Calculated properties

compound & space group & system & method & remark & ΔE$_{f}$ [eV] \\
\hline
SnSiGe$_{2}$ & P1 & neutral germanium vacancy (site 3 of 8), 32-atom cell, from the pure elements & PET-OMat-S (machine-learned potential) & - & 1.77 \\
BeSiAsP & Cc & neutral silicon vacancy, Si-rich & r2SCAN & ends as As on Si's site beside a vacancy of As & 3.18 \\
InTi$_{3}$N$_{2}$ & P6$_{3}$/mmc & neutral titanium antisite on the indium site, 48-atom cell, from the pure elements & r2SCAN & - & 0.21 \\
ZnCdMg$_{6}$O$_{8}$ & Cmmm & neutral hydrogen interstitial, 32-atom cell, from the pure elements & HSE06 & doubtful: it includes the strain energy of another functional's geometry & 3.14 \\
NiCrBaAs$_{2}$ & I-4m2 & neutral chromium antisite on the nickel site, 25-atom cell, from the pure elements & PBEsol & doubtful & 0.85 \\
Al$_{5}$InP$_{6}$ & C222 & neutral copper interstitial, 24-atom cell, from the pure elements & AM05 & doubtful: it includes the strain energy of another functional's geometry & 1.52 \\
GaIn$_{2}$Ag$_{3}$Se$_{6}$ & C2 & neutral selenium vacancy (site 3 of 6), 24-atom cell, from the pure elements & SCAN+rVV10 & doubtful: it includes the strain energy of another functional's geometry & 2.49 \\
Al$_{3}$GaAu$_{4}$Sr$_{2}$ & P-4m2 & neutral gallium antisite on the aluminum site (4-fold site), 30-atom cell, from the pure elements & PBEsol & - & 0.08 \\